compound & symmetry & case & method & result \\
\hline
LaRhGa & P4/nmm & (100)-oriented surface, film 8.6 angstroms in thickness & PBEsol+DMFT & electronic heat capacity coefficient γ 4.371 mJ/(mol K²) \\
K₂P₃ & Fmmm & - & r2SCAN+rVV10 & vibrational entropy (50 K) 22.0 J/(mol K); vibrational entropy (100 K) 63.5 J/(mol K); vibrational entropy (200 K) 126.0 J/(mol K); vibrational entropy (298 K) 169.5 J/(mol K); vibrational entropy (600 K) 252.0 J/(mol K); vibrational entropy (1000 K) 314.5 J/(mol K) \\
V6MoAl & Amm2 & - & DFT-r2SCAN & energy above hull 49 meV/atom; cohesive energy 4.79 eV/atom; states at Fermi level 1.16 per eV per atom; unenhanced Sommerfeld coefficient 21.92 mJ/(mol K²); density 6.49 g/cm³ \\
Gd₃InN & Pm-3m & - & DFT-r2SCAN & energy above hull 0.0 meV/atom; cohesive energy 4.93 eV/atom; states at Fermi level 0.31 per eV per atom; unenhanced Sommerfeld coefficient 3.65 mJ/(mol K²); density 8.60 g/cm³ \\
YZrB₄ & Immm & - & DFT-r2SCAN & energy above hull 32 meV/atom; cohesive energy 6.58 eV/atom; states at Fermi level 0.20 per eV per atom; unenhanced Sommerfeld coefficient 2.82 mJ/(mol K²); density 5.54 g/cm³ \\
PaNpPu₂S₄ & P2/m & - & DFT-r2SCAN & energy above hull 0.0 meV/atom; cohesive energy 5.68 eV/atom; states at Fermi level 0.65 per eV per atom; unenhanced Sommerfeld coefficient 12.32 mJ/(mol K²); density 10.25 g/cm³; formation energy with spin-orbit coupling -2.005 eV/atom \\
PbGe₇ & P-43m & - & r2SCAN, harmonic & ratio of the lowest phonon gap's upper edge to its lower (1 if there is no gap) by r2SCAN 1; zero-point energy by r2SCAN 31.2 meV per atom; vibrational entropy at 298 K by r2SCAN 279.2 J/(mol K) \\
HfCoSi & P4/nmm & (100)-oriented surface, film 5.5 angstroms in thickness & PBEsol+DMFT & electronic heat capacity coefficient γ 11.934 mJ/(mol K²) \\